Simulation summary

We ran DFT-PBEsol on low-pressure magnesium boron nitride and found that its magnetic moment is 0.00 μB per formula unit.

We ran DFT-r2SCAN on La₂Cu₇Ga₃ intermetallic [No. 10] and found that its total spin moment is 0.00 μB per formula unit.

We ran PW91 on FeCo₂ intermetallic [No. 164] and found that its magnetic moment per formula unit is 5.78 μB.

When Fe₆Ni₅Rh intermetallic [No. 65] is calculated with DFT-r2SCAN, the magnetic moment is 21.54 μB per formula unit.

We ran LDA+SOC on Fe₃Ge (iron germanide) [No. 225] and found that its magnetic moment per formula unit is 4.89 μB.

We ran DFT-r2SCAN on KBeNbO₄ (potassium beryllium niobium oxide) [No. 173] and found that its net magnetic moment is 0.00 μB per formula unit.

We ran r2SCAN+rVV10 on Ta₁₄S₂₉ (tantalum sulfide) [No. 1] (remark: the magnetic order is undecided) and found that its net magnetic moment is 1.53 μB/formula unit.

We ran DFT-r2SCAN on EuRhPt intermetallic [No. 74] and found that its net magnetic moment is 6.7 μB per formula unit.

We ran BEEF-vdW on KNiAu₃C₆N₆ [No. 149] and found that its net moment is 2.00 μB per formula unit.

We ran DFT-PBE on CeAsO [P4/nmm] (remark: another spin order may be lower) and found that its total spin moment per formula unit is 0.63 μB.

We ran PBE+U on SrY₂FeO₅ (strontium yttrium iron oxide) [No. 127] (remark: another spin order may be lower) and found that its magnetic moment is 4.00 μB/formula unit.

We ran DFT-r2SCAN on Y₂Mg₄C₃Se [No. 194] and found that its magnetic moment per formula unit is 0.00 μB.

We ran DFT-r2SCAN on γ-manganese monosulfide and found that its magnetic moment is 0.00 μB/formula unit.

When CeRuGe₅ (cerium ruthenium germanide) [No. 12] is calculated with DFT-r2SCAN (remark: the magnetic order is undecided), the net moment is 0.00 μB/formula unit.

We ran DFT-r2SCAN on Hf₃Sb (hafnium antimonide) [No. 82] and found that its net magnetic moment is 0.00 μB/formula unit.

We ran DFT-r2SCAN on pyrite-type magnesium ditelluride [No. 205] and found that its total spin moment is 0.00 μB/formula unit.